[r²SCAN+rVV10] trigonal InPu2Br6 [P-31m, No. 162]: unit cell volume = 335.5 Å³, number of atoms in the cell = 9, volume per atom = 37.28 Å³
[r²SCAN] Ti4AlSnC2 [P-6m2]: unit cell volume = 115.0 Å³, number of formula units Z = 1
[MACE-MPA-0 (machine-learned potential)] hexagonal zirconium monosulfide [P63/mmc, No. 194]: unit cell volume (Z = 2) = 70.86 Å³
[r²SCAN] hexagonal CaAuAs [P63/mmc, No. 194]: unit cell volume (6 atoms) = 134.6 Å³
[r²SCAN+SOC] trigonal CsZnScF6 [P312, No. 149]: unit cell volume (Z = 1) = 168.2 Å³
[r²SCANh] CuPt-ordered GaAlAs2 [R3m, No. 160]: unit cell volume (hexagonal axes) = 272.2 Å³, number of formula units Z = 3, volume per atom = 22.68 Å³
[r²SCAN] rhombohedral Lu2Fe17 [R-3m, No. 166]: unit cell volume (hexagonal axes) = 767.2 Å³, number of formula units Z = 3
[r²SCAN] Ta4N5 [I4/m]: unit cell volume (Z = 2) = 201.1 Å³
[SevenNet-l3i5 (machine-learned potential)] tetragonal Al2PAs [P-4m2, No. 115]: unit cell volume = 88.04 Å³, number of formula units Z = 1
[MACE-MPA-0 (machine-learned potential)] hexagonal copper(I) nitride [P6322, No. 182]: unit cell volume (8 atoms) = 88.54 Å³
[MACE-MPA-0 (machine-learned potential)] Sc6Pt4AlGa [C2/m]: unit cell volume = 458.1 Å³, number of formula units Z = 2
[r²SCAN+rVV10] perovskite CaZrS3 [Pnma]: unit cell volume = 439.8 Å³, number of formula units Z = 4, volume per atom = 21.99 Å³
[GGA-PBEsol] rhombohedral Pd4CdO8 [R-3m, No. 166]: unit cell volume (hexagonal axes, 39 atoms) = 534.4 Å³
[r²SCAN+D4] orthorhombic Ge2SeS [Pmc21, No. 26]: unit cell volume (8 atoms) = 181.0 Å³
[OFR2] B2 FeCo: unit cell volume (Z = 1) = 22.26 Å³
[TPSS] Y5InN6 [P2/m]: unit cell volume = 173.0 Å³, number of atoms in the cell = 12, volume per atom = 14.42 Å³
[rVV10] trigonal Zr5S2Se6Te2 [P3m1, No. 156]: unit cell volume (15 atoms) = 397.2 Å³
[PET-OMAD-S (machine-learned potential)] zinc-blende BeS [F-43m]: unit cell volume = 113.4 Å³, number of atoms in the cell = 8
[GGA-PBE] NbN [Fm-3m]: unit cell volume (Z = 4) = 86.39 Å³, volume per atom = 10.80 Å³
[r²SCAN] kesterite Ag2ZnGeS4: unit cell volume = 343.8 Å³, number of formula units Z = 2
[DFT-LDA] tetragonal Y4InS3 [I4/mmm, No. 139]: unit cell volume (16 atoms) = 347.9 Å³
[MACE-MPA-0 (a learned potential that was trained on PBE), at its own relaxed structure and not DFT's] rock-salt NaF [Fm-3m]: unit cell volume (Z = 4) = 106.6 Å³, volume per atom = 13.33 Å³
[HSEsol+SOC] WCo [Pmma]: unit cell volume = 49.61 Å³, number of atoms in the cell = 4
[r²SCAN] orthorhombic HfMoMn [Imma, No. 74]: unit cell volume = 197.9 Å³, number of atoms in the cell = 12